Simulation summary

double perovskite Cs2AgAuCl6 in I4/mmm, No. 139 was studied in r2SCAN+rVV10, where its 298 K rms displacement ⟨u_c²⟩^(1/2) of cesium atoms equals 0.174 angstrom, its r.m.s. amplitude of thermal vibration of Cs transverse to the c-axis at T = 298 K equals 0.160 angstrom, its 298 K rms displacement ⟨u_c²⟩^(1/2) of silver atoms equals 0.119 angstrom, its r.m.s. amplitude of thermal vibration of Ag transverse to the c-axis at T = 298 K equals 0.129 angstrom, its 298 K rms displacement ⟨u_c²⟩^(1/2) of gold atoms equals 0.121 angstrom and its r.m.s. amplitude of thermal vibration of Au transverse to the c-axis at T = 298 K equals 0.112 angstrom.
Within DFT-r2SCAN, SnNbO4 in Cm is found to have an electron occupation of the 5s subshell per tin atom of 1.2, a Sn 5s-band center vs. VBM (occupied states) of -4.91 eV, an electron occupation of the 5p subshell per tin atom of 0.9, a Sn 5p-band center vs. VBM (occupied states) of -4.75 eV, an electron occupation of the 4d subshell per niobium atom of 2.5 and a Nb 4d-band center vs. VBM (occupied states) of -5.37 eV.
Within DFT-r2SCAN, Nb2Pd9Au in P4/mmm is found to have an atomic volume of 15 A^3/atom.
Within HSE06+SOC, electrons in K2GeAs2 in Ibam is found to have a thermopower at 600 K for a doping level of 1e+18 cm⁻³ of -684 uV/K, a thermopower at 600 K for a doping level of 1e+19 cm⁻³ of -486 uV/K, a thermopower at 600 K for a doping level of 1e+20 cm⁻³ of -293 uV/K and a thermopower at 600 K for a doping level of 1e+21 cm⁻³ of -130 uV/K.